Calculated properties

[LDA (VWN)] intermetallic Ti2AlAg (P4/mmm, No. 123) (remark: doubtful: it includes the strain energy of another functional's geometry): ΔH_mix relative to TiAl (P4/mmm) and TiAg (P4/mmm) = -15.41 meV atom⁻¹